(10-11)-oriented Y4SeS2 surface [R-3m, rhombohedral], 16.6 Å film | HSE06 | theoretical bandgap energy 0.00 eV
Cd11GdO7NS4 [P1, triclinic] | HSE06 | theoretical bandgap energy 1.07 eV
C15H6F4INO [P2_1, monoclinic] | HSE06 | theoretical bandgap energy 3.71 eV
stannite SnCdAg2S4 | r²SCAN+rVV10 | theoretical bandgap energy 0.61 eV
VFeO4 [P-1, triclinic] | r²SCANh | theoretical bandgap energy 3.16 eV; vs observed: VFeO4 (phase I, P-1): band gap 2.1 eV
In2Ga3AlAs6 [C222] | r2SCAN | theoretical bandgap energy 0.73 eV
HfSrO3 [R-3, rhombohedral] | PBEsol | theoretical bandgap energy 4.55 eV; vs observed: HfSrO3 (cubic perovskite, Pm-3m): band gap 6.1 eV
GaSi2PO2N4 [P2_1, monoclinic] | r2SCAN | theoretical bandgap energy 5.07 eV